DFT results

Calculations on hexagonal Ti₃GeN₂ (space group P6₃/mmc) with HSE06 (remark: doubtful: it includes the strain energy of another functional's geometry) yield an enthalpy of formation of -1.5 eV/atom.
With r²SCAN+rVV10 with HSE06 band edges, we obtain for Ni (001) deposited on CaWO₄ (001) an n-type SBH of 1.42 eV.
With r²SCAN + SOC, we obtain for electrons in the conduction band of tetragonal KNaO (space group P4/nmm) an absolute Seebeck coefficient S(T = 600 K) at doping level N = 1e+18 cm⁻³ of -461 uV/K, an absolute Seebeck coefficient S(T = 600 K) at doping level N = 1e+19 cm⁻³ of -266 uV/K and an absolute Seebeck coefficient S(T = 600 K) at doping level N = 1e+20 cm⁻³ of -102 uV/K.
With r²SCAN+rVV10, we obtain for a Ca₃SnO (110)/CaS (100) stack an ideal work of separation (W_sep) of 0.597 J/m2, a shortest nearest-neighbor distance across the interface of 2.71 angstrom and an interface dipole of 0.156 eV.
With r²SCAN with hybrid band edges, we obtain for a film of Tm₂O₃ on 1L-MoS₂ (remark: a learned potential made the glass; this method failed its lab check; 4f levels left out) a conduction-edge offset (insulator minus the semiconductor) of 3.193 eV.
With r²SCAN with independent particles and r²SCANh's gap, we obtain for trigonal SrZn₂N₂ (space group P-3m1) (gap: own, wavelength: 589, thickness: 500) a spread of the absorption onset energy E_onset between polarisations of 0.15 eV, an α(589 nm) of 5.41 per μm, a theoretical maximum solar cell efficiency for a film 500 nm thick of 28.8 % and an ion-clamped dielectric constant within the independent-particle approximation (IPA) of 6.54.
With r²SCAN + SOC, we obtain for electrons in the conduction band of monoclinic Zn₂InAsO₆ (space group C2/c) an absolute Seebeck coefficient S(T = 300 K) at doping level N = 1e+18 cm⁻³ of -310 uV/K, an absolute Seebeck coefficient S(T = 300 K) at doping level N = 1e+19 cm⁻³ of -134 uV/K and an absolute Seebeck coefficient S(T = 300 K) at doping level N = 1e+20 cm⁻³ of -36 uV/K.
Calculations on monoclinic C₁₁H₁₁BrN₂O₂ (space group P2₁) with r²SCAN+rVV10 yield an enthalpy of formation of -0.2 eV/atom.